DFT results

We ran WC on Na2AlI3 (space group Immm) and found that its volume of the conventional unit cell (12 atoms) is 403.4 Å³.
When hexagonal Hf3C2 (space group P6_3/mmc) is calculated with DFT (r2SCAN), the volume of the conventional unit cell is 150.8 Å³, the number of atoms in the cell is 10 and the volume per atom is 15.08 Å³.
When orthorhombic Na2ZnGe (space group Cmcm) is calculated with DFT (PBE), the volume of the conventional unit cell is 379.4 Å³ and the number of atoms in the cell is 16.
We ran DFT (PBEsol) on monoclinic AgVF6 (space group C2/m) and found that its volume of the conventional unit cell (16 atoms) is 254.4 Å³.
We ran DFT (PBE) on Al2NP (space group P3m1) and found that its volume of the conventional unit cell is 61.07 Å³ and its number of formula units Z is 1.
When cubic platinum (space group Fm-3m) is calculated with DFT (r2SCAN), the volume of the conventional unit cell (4 atoms) is 61.62 Å³.
We ran hybrid DFT (HSE06) on Ti4WCu3 (space group P4/mmm) (remark: doubtful) and found that its volume of the conventional unit cell (Z = 1) is 121.0 Å³.
When Sr2MnZrO6 (space group Fm-3m) is calculated with hybrid DFT (HSE06), the volume of the conventional unit cell is 491.2 Å³ and the number of formula units Z is 4.
When rhombohedral KPd3BiS2 (space group R-3m) is calculated with DFT (r2SCAN), the volume of the conventional unit cell (hexagonal axes, 21 atoms) is 513.7 Å³.
When In2BNP2 (space group Cm) is calculated with DFT (r2SCAN), the volume of the conventional unit cell (12 atoms) is 205.3 Å³.
We ran vdW-DF-cx on rhombohedral BTe (space group R-3m) and found that its volume of the conventional unit cell (hexagonal axes) is 244.2 Å³ and its number of formula units Z is 6.
We ran DFT (r2SCAN) on rhombohedral BaHf(BO3)2 (space group R-3c) and found that its volume of the conventional unit cell (hexagonal axes) is 781.2 Å³, its number of atoms in the cell is 60 and its volume per atom is 13.02 Å³.
When cubic lead scandium niobate (space group Fm-3m) is calculated with HISS, the volume of the conventional unit cell is 528.5 Å³ and the number of atoms in the cell is 40.
We ran vdW-DF-cx on trigonal AgIrS2 (space group P-3m1) and found that its volume of the conventional unit cell (4 atoms) is 69.42 Å³ and its volume per atom is 17.35 Å³.
We ran DFT (LDA) on tetragonal NbCu2Ir (space group P4/mmm) and found that its volume of the conventional unit cell (Z = 1) is 53.40 Å³ and its volume per atom is 13.35 Å³.
We ran DFT (PBEsol) on tetragonal lithium chloride (space group P4_2/mnm) and found that its volume of the conventional unit cell (8 atoms) is 168.1 Å³.
When cubic NaSrZnBi (space group F-43m) is calculated with DFT (r2SCAN), the volume of the conventional unit cell (Z = 4) is 474.4 Å³ and the volume per atom is 29.65 Å³.
When tetragonal Y3AgAl2 (space group P4/mmm) is calculated with DFT (r2SCAN), the volume of the conventional unit cell is 141.8 Å³ and the number of atoms in the cell is 6.
When hexagonal Ca3SSe2 (space group P-6m2) is calculated with DFT (PBE), the volume of the conventional unit cell (6 atoms) is 154.1 Å³ and the volume per atom is 25.69 Å³.
We ran r2SCAN+D3(BJ)-ATM on orthorhombic Ta3NbW4 (space group Cmmm) and found that its volume of the conventional unit cell is 266.7 Å³ and its number of atoms in the cell is 16.
We ran DFT (r2SCAN) on MgZnSiO4 (space group Cmc21) and found that its volume of the conventional unit cell (Z = 4) is 247.0 Å³.
When rhombohedral BaHgSe2 (space group R-3m) is calculated with DFT (r2SCAN), the volume of the conventional unit cell (hexagonal axes) is 528.9 Å³ and the number of formula units Z is 3.
We ran hybrid DFT (HSE06) on TaRh2 (space group Cmmm) and found that its volume of the conventional unit cell (12 atoms) is 176.9 Å³.
We ran r2SCAN+rVV10 on trigonal carbon monofluoride (space group P-3m1) and found that its volume of the conventional unit cell is 32.20 Å³ and its number of atoms in the cell is 4.
When marcasite-type osmium diphosphide is calculated with PET-OMAD-S (machine-learned potential), the volume of the conventional unit cell is 87.52 Å³ and the number of formula units Z is 2.
We ran DFT (r2SCAN) on trigonal Na3Sc(BO3)2 (space group P-3m1) and found that its volume of the conventional unit cell (Z = 1) is 140.6 Å³.
We ran DFT (r2SCAN) on orthorhombic RuIr (space group Pmmn) and found that its volume of the conventional unit cell (Z = 2) is 55.40 Å³ and its volume per atom is 13.85 Å³.
We ran DFT (PBEsol) on Y2InSn2 (space group P4/mbm) and found that its volume of the conventional unit cell (Z = 2) is 260.2 Å³.
We ran DFT (PBEsol) on tetragonal Ta2Mn3Al (space group P4/mmm) and found that its volume of the conventional unit cell (Z = 1) is 80.78 Å³ and its volume per atom is 13.46 Å³.
When monoclinic Cd2ZnO3 (space group Cc) is calculated with DFT (LDA), the volume of the conventional unit cell (24 atoms) is 340.8 Å³ and the volume per atom is 14.20 Å³.
We ran MACE-MPA-0 (machine-learned potential) on tetragonal Gd2Ni2In (space group P4/mbm) and found that its volume of the conventional unit cell is 206.3 Å³, its number of formula units Z is 2 and its volume per atom is 20.63 Å³.
We ran hybrid DFT (HSE06) on rhombohedral Sn4TeSeS6 (space group R3m) and found that its volume of the conventional unit cell (hexagonal axes, 36 atoms) is 911.5 Å³.